When Cr3Mn2 [P-421m] is calculated with r²SCAN+DMFT at 600 K with a fixed double counting, the smaller of the magnetic-ion shares of the valence and conduction band edge states in DMFT, taken as 0 when no gap exists or a wide band sets it is 0.00 % and the electronic heat capacity coefficient by DMFT is 43.0 mJ/(mol K²).